DFT results

ordered Sn0.5Ge2.5C (space group R3m) by HSE => DOS within ~0.2 eV of EF 0.058 states/eV per atom
Hf5Pd2 (space group I4/mmm) by DFT-LDA => DOS within ~0.2 eV of EF 1.159 states/eV per atom